When Y2Ni2Zn3 (space group C2/m) is calculated with DFT-r2SCAN, the unscreened Drude plasma energy is 4.01 eV, the smallest principal value of unscreened ħω_p is 3.15 eV, the lowest volume plasmon energy Ep is 13.60 eV, the Q_LSP (−ε′/ε″) at 633 nm is 0.22, the solar absorptance of an opaque sample is 39 % and the VLT (10 nm film) is 27 %. When W₁₀Mo₅Tc₃SnSb (space group Amm2, orthorhombic) (NSP calculation) is calculated with r2SCAN+rVV10, the average volume per atom is 16 A^3/atom. When zirconium incorporated on the indium sublattice (ZrIn) in Ba₃In₂O₆ (space group I4/mmm, tetragonal) (substituted fraction x = 1/6) is calculated with DFT-PBEsol, the energy of substitution is -5.2 eV. We ran rev-vdW-DF2 on Mg7Si4O14(OH)2 (space group C2) (remark: in the model cell's axes, which needn't be the real crystal's) and found that its elastic constant C11 is 250 GPa, its elastic constant C12 is 63.4 GPa, its elastic constant C13 is 84.2 GPa, its elastic constant C33 is 272 GPa, its elastic constant C44 is 86.5 GPa and its elastic constant C66 is 81.6 GPa. When Hg₃HfSe₂F₆ (space group P3̄m1, trigonal) is calculated with r2SCAN shifted to the HSE06 gap, the direct optical absorption onset E_onset at 1 μm⁻¹ is 4.83 eV, the calculated optical absorption onset relative to Eg is 0.40 eV, the direct optical absorption onset E_onset at 10 μm⁻¹ is 4.94 eV, the linear absorption coefficient (direct transitions, 589 nm) is 0.00 per μm and the ideal solar cell efficiency for a 0.5 μm thick absorber with direct absorption only is 0.0 %. When Cs₂LaBiS₄ (space group P2/m, monoclinic) is calculated with r2SCAN+rVV10, the energy above hull (E_hull) is 0.0 meV atom⁻¹, the cohesive energy (E_coh) is 4.14 eV/atom, the ρ is 4.94 g/cm³ and the formation enthalpy with spin-orbit coupling is -1.521 eV/atom. When VPd2 (space group C2/c) (double counting: fixed, bands: pbesol, kelvin: 600) is calculated with PBEsol+DMFT at 600 K with a fixed double counting, the share of the density of states projected onto magnetic ions at the poorer gap edge in dynamical mean-field theory (0 if there is no gap or a wide band sets it) is 0.00 %. We ran r2SCAN+rVV10 on Fd-3m HfMo2(110) on Pnma YScO3(100) (remark: this method failed a lab check: work of separation) and found that its ideal work of separation (W_sep) is 2.51 J/m2.